Calculated properties

Cd4ZnO5 in R3m, holes by r2SCAN with spin–orbit coupling (remark: The undoped crystal's own electrons and holes change the coefficient by 10 μV/K or more up to 10¹⁹ per cm³ at 300 K, up to 10²⁰ at 600 K and up to 10²⁰ at 900 K, and the second set's often at heavier doping and lower temperature too. Those values, of which some even have their sign reversed, hang on the gap, and on giving electrons and holes the same relaxation time. r2SCAN usually makes a gap too narrow) → thermoelectric power at 900 K and a carrier density of 1e+18 cm⁻³ -106 μV K⁻¹, thermoelectric power at 900 K and a carrier density of 1e+19 cm⁻³ -96 μV K⁻¹, thermoelectric power at 900 K and a carrier density of 1e+20 cm⁻³ 108 μV K⁻¹, thermoelectric power at 900 K and a carrier density of 1e+21 cm⁻³ 214 μV K⁻¹
hexagonal Y$_3$RhPt$_2$In$_3$ intermetallic in No. 189 by DFT-r2SCAN → magnitude of e²qQ/h at the In site 25.2 MHz, maximum indium nuclear quadrupole resonance (NQR) frequency 4.16 MHz
orthorhombic Y$_3$Sc$_4$Ir$_4$ intermetallic in No. 71 by DFT-r2SCAN (remark: metallic, and in good metals electrons carry most of the heat) → ratio of bulk modulus to shear modulus 3.35, speed of sound (longitudinal) 4.22 km s⁻¹, transverse speed of sound 1.95 km s⁻¹, average speed of sound 2.20 km s⁻¹, Debye temp. 236 K, glass limit of κ$_{lat}$ 0.59 W m-1 K-1
monoclinic Ni$_3$PS in No. 11 by DFT-r2SCAN → orbital-resolved DOS at E$_F$ for Ni 3d (eV⁻¹ per Ni atom) 0.86, orbital-resolved DOS at E$_F$ for P 3p (eV⁻¹ per P atom) 0.42, orbital-resolved DOS at E$_F$ for S 3p (eV⁻¹ per S atom) 0.56
SrAlSiH in P3m1 by DFT-r2SCAN → specific heat at constant volume at 298 K 0.503 J/g·K
Hf4AlC2S in P-6m2 by PBEsol with spin–orbit coupling → plasma frequency 3.2 eV, rms Fermi velocity √⟨v_F²⟩ 0.50 ×10⁶ m/s, DOS at E$_F$ summed over both spin channels 0.24 per eV per atom, λ$_{ep}$ 0.21, electron-phonon coupling parameter for transport 0.21, phonon energy ħω where cumulative λ$_{tr}$(ω) reaches λ$_{tr}$/2 21 meV
rhombohedral titanium selenide (Ti$_2$Se$_3$) in No. 166 by r2SCAN+rVV10+SOC → theoretical energy gap 0.00 eV
rhombohedral gallium bismuth arsenide (Ga$_4$Bi$_3$As) in No. 160 by r2SCAN+rVV10 → shear modulus of elasticity 26.7 GPa, E-modulus 68.0 GPa, Poisson ratio (ν) 0.27, theoretical density 6.97 g/cm3, bulk modulus 49.5 GPa, A^U 0.49
trigonal gold chromium oxide (Au$_2$CrO$_2$) in No. 164, +1% biaxial (0001) strain at constant perpendicular cell length by MS-PBEl → spin polarisation near the Fermi level 84.77 %, maximum site-projected spin moment 2.696 μ_B
monoclinic lithium palladium platinum oxide (Li$_4$Pd$_3$PtO$_8$) in No. 12 by DFT-r2SCAN → E above hull 76 meV per atom, cohesive energy per atom 4.12 eV per atom, theoretical density 6.78 g/cm3, E$_{form}$ (SOC) -1.191 eV per atom
hexagonal LiZnSb, (0001) face by DFT-r2SCAN → surface energy γ 0.42 J/m²
monoclinic Al$_2$Ga$_3$N$_3$As$_2$ in No. 5, (001) in-plane biaxial strain of +3% by HLE17 → m$_h$* (harmonic average over directions) 0.336 mₑ
tetragonal calcium zinc silicide (Ca$_2$Zn$_5$Si$_3$) in No. 99 by DFT-r2SCAN → absorption cross section per unit volume of a small sphere in water from 400 to 700 nm 9.9 μm²/μm³, absorption cross section per unit volume of a small sphere in water from 700 to 1350 nm 7.2 μm²/μm³
orthorhombic La$_2$InSbO$_7$ in No. 74 by GW (G₀W₀@r2SCAN) → theoretical minimum direct band gap 4.32 eV, QP renormalization factor Z$_{VBM}$ 0.77, QP weight at the CBM 0.82, theoretical band gap in the presence of spin-orbit coupling 4.33 eV, theoretical minimum vertical band gap in the presence of SOC 4.33 eV
monoclinic Ag$_3$PO$_4$ in No. 15, (11-1) face, outermost layer a half layer of Ag, subsurface O, from the bulk band edges by DFT-r2SCAN → conduction band minimum below the vacuum level 5.00 eV
MnCoGa2 in P4/mmm by DFT-r2SCAN → absorption cross section per unit volume of a small sphere in water from 400 to 700 nm 14 μm²/μm³, absorption cross section per unit volume of a small sphere in water from 700 to 1350 nm 7.1 μm²/μm³
monoclinic zirconium nickel palladium antimonide (Zr$_3$Ni$_2$Pd$_2$Sb$_4$) in No. 6, n-type conduction by r2SCAN with spin–orbit coupling (remark: The undoped crystal's own electrons and holes change the coefficient by 10 μV/K or more up to 10²¹ per cm³ at 300 K, up to 10²¹ at 600 K and up to 10²¹ at 900 K, and the second set's often at heavier doping and lower temperature too. Those values hang on the overlap, and on giving electrons and holes the same relaxation time. HSE06 gives these bands no gap) → peak relaxation-time-normalized power factor at 300 K 2.7 ×10¹⁰ W/(m K² s), peak relaxation-time-normalized power factor at 600 K 5.5 ×10¹⁰ W/(m K² s), peak relaxation-time-normalized power factor at 900 K 6.1 ×10¹⁰ W/(m K² s)
TaN (11-20) (P-62m) grown on hexagonal C (0001) by r2SCAN+rVV10 → shortest interatomic distance across the interface 3.13 Å
hexagonal cesium gold oxide (Cs$_3$AuO) in No. 194 by r2SCAN+rVV10 shifted to the HSE06 gap → refractive index extrapolated to infinite wavelength 2.11, electronic contribution to the dielectric constant 4.45, refractive index at a wavelength of 589 nm 2.31, optical anisotropy Δn in the long-wavelength limit 0.085, refractive-index anisotropy at 589 nm 0.155, threshold energy for direct absorption of 1 per micrometer 2.56 eV
LaRhO$_3$ (001)/AlInP$_2$ (100) [zincblende (110)] interface by r2SCAN+rVV10 with HSE06 band edges → ΔE$_v$ (LaRhO$_3$ relative to AlInP$_2$) -0.84 eV, ΔE$_c$ (LaRhO$_3$ relative to AlInP$_2$) -0.88 eV
K2Mg(CO3)2 in R-3m, atoms: as cut by G₀W₀@r2SCAN → theoretical E$_g$^G₀W₀ 8.28 eV
monoclinic ZrO$_2$ in No. 14, tantalum–vacancy defect pair (TaZr–VZr) by DFT-r2SCAN → metastable (-/2-) level relative to the valence band maximum 1.28 eV, metastable (2-/3-) level relative to the valence band maximum 0.79 eV
51.5Al$_2$O$_3$–39.4SiO$_2$–9.1TiO$_2$ glass (mol%) by a learned potential → mass per unit volume 2.755 g/cm3, atom density 80.116 atoms/nm³, average coordination number of the cations 4.363
CuCoPtS4 in Imma, at 600 K by DFT-r2SCAN → phononic part of the thermal conductivity for heat flow along the crystallographic a axis 9.0 W m-1 K-1, κ$_L$,b 10 W m-1 K-1, κ$_L$ along c 8.4 W m-1 K-1